Computed values

Within r²SCAN, Zr5Ga2Al (I4/mcm) is found to have a states at the Fermi level per eV per atom of its element (Zr 4d) of 0.91, a states at the Fermi level per eV per atom of its element (Ga 4s) of 0.019, a states at the Fermi level per eV per atom of its element (Ga 4p) of 0.28 and a states at the Fermi level per eV per atom of its element (Al 3p) of 0.23.

La4CoPd3 (Pmm2) was studied in r²SCAN, where its states at the Fermi level equals 0.68 per eV per atom.